With r²SCAN, we obtain for Cs<sub>2</sub>Al<sub>2</sub>O<sub>9</sub>P<sub>2</sub> (P-1, No. 2) (at T = 300 K) a frequency at 50% cumulative lattice thermal conductivity for 100 nm grains of 131 1/cm and a frequency at 90% cumulative lattice thermal conductivity for 100 nm grains of 536 1/cm.
With r2SCAN+U, we obtain for Cu<sub>2</sub>BiO<sub>3</sub> (C2/m, No. 12) an intraband plasma frequency of 0.71 eV, a Fermi-surface rms average of v<sub>F</sub> of 2.91 ×10⁵ m/s, a resistivity–mean free path product (ρλ) of 316 ×10⁻¹⁶ Ω m², a minimum unscreened plasma frequency of 0.17 eV, a max. plasma freq. of 1.19 eV and a ρλ along the most favorable axis of 118 ×10⁻¹⁶ Ω m².
With r²SCAN, we obtain for AlTa<sub>2</sub>B (P6<sub>3</sub>/mmc, No. 194) an imaginary part of the interband dielectric function at 0.5 eV of 24, an imaginary part of the interband dielectric function at 0.75 eV of 21, an imaginary part of the interband dielectric function at 1 eV of 24, an imaginary part of the interband dielectric function at 1.25 eV of 26, an imaginary part of the interband dielectric function at 1.5 eV of 21 and an imaginary part of the interband dielectric function at 2 eV of 15.
With r2SCAN+U, we obtain for CoCaNa<sub>2</sub>Cl<sub>6</sub> (R3, No. 146) a J<sub>s</sub> of 0.15 T.